DFT results

CaRhIn2 (Cmcm) by r2SCAN meta-GGA → conventional cell volume (Z = 4) 355.2 Å³
Ag7Bi3 (C2/m) by HSE06 hybrid DFT → unit cell volume (Z = 2) 429.9 Å³
GeSi3 (P2_1/m) by GGA-PBE → volume of the conventional unit cell 340.0 Å³, number of formula units Z 4
BiSb2As (R3m) by r2SCAN+rVV10 → unit cell volume (hexagonal axes, 12 atoms) 354.2 Å³
PtAsS (Pmn2_1) by r2SCAN meta-GGA → volume of the conventional unit cell 111.1 Å³, number of atoms in the cell 6
TaNbVW (Pmmm) by r2SCAN meta-GGA → cell volume V 66.20 Å³, number of formula units Z 1
Ba4Mg4As3PO2 (Amm2) by SevenNet-l3i5 (machine-learned potential) → volume of the unit cell (Z = 2) 686.0 Å³
rocksalt lanthanum monophosphide by revPBE → unit-cell volume (Z = 4) 225.6 Å³
dilithium tartrate (Cc) by r2SCAN+rVV10 → cell volume (64 atoms) 572.8 Å³, volume per atom 8.950 Å³
Zr4Al (I4/m) by r2SCAN-L → unit cell volume (Z = 2) 216.4 Å³
Ni10Ga6B (P-31m) by r2SCAN meta-GGA → volume of the conventional unit cell 195.3 Å³, number of atoms in the cell 17
Al3CuNi2 (Imma) by r2SCAN meta-GGA → volume of the conventional unit cell 338.1 Å³, number of atoms in the cell 24
Ba2Zn2SiN4 (C2/c) by r2SCAN meta-GGA → unit cell volume (Z = 4) 547.2 Å³
Y2GaAlN4 (Cm) by PET-OMat-S+D3(BJ) (machine-learned potential) → conventional cell volume 231.6 Å³, number of atoms in the cell 16
YTiPt2 (Fm-3m) by GGA-PBE → cell volume V (16 atoms) 300.2 Å³, volume per atom 18.76 Å³
Fe3NiN (Pm-3m) by GGA-PBEsol → volume of the unit cell 51.30 Å³, number of atoms in the cell 5, volume per atom 10.26 Å³
ScHfTi4 (P-6) by r2SCAN meta-GGA → cell volume (6 atoms) 115.0 Å³, volume per atom 19.16 Å³
tristrontium tellurate (P-1) by r2SCAN meta-GGA → cell volume V 1157 Å³, number of formula units Z 8, volume per atom 14.46 Å³
CuAg3V4O12 (Immm) by CHGNet 0.3.0 (machine-learned potential) → volume of the unit cell (40 atoms) 421.8 Å³
HfTi2GeO8 (Cmmm) by GGA-PBEsol → volume of the conventional unit cell 255.3 Å³, number of formula units Z 2
Cs2Sc2HfS6 (C2/m) by r2SCAN+rVV10 → cell volume 593.3 Å³, number of atoms in the cell 22
GdSc15O24 (C2) by r2SCAN meta-GGA → unit-cell volume 969.6 Å³, number of atoms in the cell 80
SiGe9 (Cm) by HSE06 hybrid DFT → cell volume 452.8 Å³, number of atoms in the cell 20
Pt3Ir2PdNi6 (Pmm2) by HSE06 hybrid DFT (remark: doubtful: the cell isn't fully relaxed) → unit cell volume 160.0 Å³, number of formula units Z 1, volume per atom 13.34 Å³